With SevenNet-0 (machine-learned potential), we obtain for InTiSeS (space group R3m, No. 160) a volume of 22.5 Å³/atom.
Calculations on SnCoLa$_{3}$ (space group Pm$\bar{3}$m, No. 221) with r²SCAN yield a volume of 29.5 Å³/atom.